We ran r2SCAN on Mg₂IrCu₃ [No. 194] and found that its volume of the unit cell (12 atoms) is 173.6 Å³. We ran PBEsol on SrAu4Bi4 [I4/m] and found that its volume of the unit cell (18 atoms) is 476.5 Å³. We ran r2SCAN+rVV10 on NaTlTe [No. 129] and found that its volume of the unit cell (Z = 2) is 190.4 Å³. We ran r2SCAN+U on VO₂ [No. 61] and found that its volume of the unit cell is 246.2 Å³, its number of atoms in the cell is 24 and its volume per atom is 10.26 Å³. When Sn₃TaC [No. 221] is calculated with TM, the volume of the unit cell is 95.87 Å³, the number of atoms in the cell is 5 and the volume per atom is 19.17 Å³. When Cd₂Be₄Se₃Te₃ [No. 156] is calculated with PET-OMat-S (machine-learned potential), the volume of the unit cell (12 atoms) is 287.3 Å³. We ran MS0 on γ-CuBr [F-43m] and found that its volume of the unit cell (Z = 4) is 179.8 Å³. We ran PBEsol on YGaO₃ [No. 140] and found that its volume of the unit cell is 217.1 Å³, its number of formula units Z is 4 and its volume per atom is 10.86 Å³. We ran PBEsol on CdSnAs₂ [No. 40] and found that its volume of the unit cell is 900.6 Å³, its number of atoms in the cell is 32 and its volume per atom is 28.14 Å³. When Zn2SSe [P3m1] is calculated with Stillinger-Weber (force field), the volume of the unit cell is 256.3 Å³ and the number of formula units Z is 3. When MgCd3S2Se2 [Cm] is calculated with PET-MAD-S 1.6 (machine-learned potential), the volume of the unit cell is 421.2 Å³, the number of formula units Z is 2 and the volume per atom is 26.33 Å³. We ran PBE on Cd₄HgS₂Te₃ [No. 8] and found that its volume of the unit cell is 639.8 Å³ and its number of formula units Z is 2. We ran SCAN+rVV10 on wurtzite InAs [P63mc] and found that its volume of the unit cell is 111.9 Å³ and its number of atoms in the cell is 4. When MgLaRhSi2 [I-4m2] is calculated with LDA, the volume of the unit cell (10 atoms) is 180.3 Å³ and the volume per atom is 18.03 Å³. We ran PBEsol on MgBeSnPbAs₄ [No. 5] and found that its volume of the unit cell (Z = 6) is 1208 Å³. When ordered Zr₀.₅Ti₁.₅N [No. 74] is calculated with PET-OMat-S (machine-learned potential), the volume of the unit cell (24 atoms) is 321.9 Å³. We ran optB88-vdW on LaIrZn [No. 187] and found that its volume of the unit cell (Z = 1) is 67.43 Å³. When Ru2NiPdP2 [P-4m2] is calculated with PBEsol, the volume of the unit cell (Z = 1) is 80.29 Å³. When ThHf₃Pd₁₂ [No. 164] is calculated with r2SCAN, the volume of the unit cell (Z = 1) is 263.3 Å³. When Pb2TeO6 [P312] is calculated with r2SCAN, the volume of the unit cell (Z = 1) is 138.4 Å³. When Ga₃B₂P₂Sb₃ [No. 119] is calculated with r2SCAN, the volume of the unit cell is 420.3 Å³ and the number of atoms in the cell is 20. When Au₂In₂Bi [No. 156] is calculated with r2SCAN, the volume of the unit cell is 248.7 Å³, the number of atoms in the cell is 10 and the volume per atom is 24.87 Å³. When NaHgBiS₄ [No. 82] is calculated with LDA, the volume of the unit cell (Z = 2) is 382.7 Å³. We ran PBEsol on ordered Sc₀.₂₅In₀.₇₅N [No. 215] and found that its volume of the unit cell is 121.4 Å³ and its number of atoms in the cell is 8.